crystal	space group	functional	result
Tl2Hg3Se3S	P-1	HSE06+D3	cell volume (Z = 2) 469.6 Å³
Se4 Sn3 Te2	P3m1	DFT-LDA	cell volume 236.4 Å³; number of formula units Z 1